Computed values

We ran DFT (r2SCAN) on Tm5Co4Si14 (P21/c) and found that its heat of formation is -0.6 eV per atom. When SrCoSn2 (Cmcm, No. 63) is calculated with DFT (r2SCAN), the heat of formation is -0.3 eV per atom. When Ba3Ga2Si3 (Cmcm, No. 63) is calculated with DFT (r2SCAN), the heat of formation is -0.4 eV per atom. When Sr2CuIn8 (P4/mmm, No. 123) is calculated with DFT (r2SCAN), the heat of formation is -0.3 eV per atom. When Mg4NiO5 (C2/m, No. 12) is calculated with r2SCAN+U, the heat of formation is -2.7 eV per atom. When Li4TiO4 (Cmcm, No. 63) is calculated with DFT (r2SCAN), the heat of formation is -2.6 eV per atom. We ran DFT (r2SCAN) on Mg3BiSb (P3m1) and found that its heat of formation is -0.4 eV per atom. We ran r2SCAN+D3(BJ) on Bi5SbSe3Te6 (Cm, No. 8) and found that its heat of formation is -0.3 eV per atom. When In5GaP6 (P3m1, No. 156) is calculated with DFT (r2SCAN), the heat of formation is -0.4 eV per atom. When La4Os6O19 (I23, No. 197) is calculated with DFT (r2SCAN), the heat of formation is -2.1 eV per atom. When FeCo3 (Fm-3m, No. 225) is calculated with DFT (r2SCAN), the heat of formation is -0.1 eV per atom. We ran r2SCAN+rVV10 on KNaS2 (P63/mmc) and found that its heat of formation is -1.1 eV per atom. When Li2HfTiIr2Sn2 (P-4m2, No. 115) is calculated with DFT (r2SCAN), the heat of formation is -0.8 eV per atom. When Na2Mg2AsP (P4mm) is calculated with DFT (r2SCAN), the heat of formation is -0.8 eV per atom. When CrMnRh4Ga2 (P4/mmm) is calculated with DFT (r2SCAN), the heat of formation is -0.6 eV per atom. We ran hybrid DFT (HSE06) on Ca5PdAu4 (P4/mmm, No. 123) (remark: doubtful: it includes the strain energy of another functional's geometry) and found that its heat of formation is -0.7 eV per atom. When Hf2TaAl (P4/mmm, No. 123) is calculated with DFT (r2SCAN), the heat of formation is -0.2 eV per atom. We ran DFT (r2SCAN) on KRh2As2 (I4/mmm, No. 139) and found that its heat of formation is -0.7 eV per atom. We ran PET-OMat-S (machine-learned potential) on Cu3CeBi2 (P-3m1, No. 164) and found that its heat of formation is -0.1 eV per atom. When ScRhSi2 (Pnma, No. 62) is calculated with DFT (r2SCAN), the heat of formation is -0.9 eV per atom. We ran DFT (r2SCAN) on YCuSnS3 (Pnma, No. 62) and found that its heat of formation is -1.2 eV per atom. When Mg3LiHg2 (P4/mmm, No. 123) is calculated with r2SCAN+D3(BJ) (remark: doubtful: it includes the strain energy of another functional's geometry), the heat of formation is -0.2 eV per atom. When Zr6In3C4 (P63/mmc, No. 194) is calculated with DFT (r2SCAN), the heat of formation is -0.8 eV per atom. We ran RPA@PBEsol on CrSi2 (P4/mmm, No. 123) (remark: not the ground state; doubtful: it includes the strain energy of another functional's geometry) and found that its heat of formation is -0.1 eV per atom. Experimentally, CrSi2 (P6222) has a formation enthalpy of -0.334 eV/atom (298 K).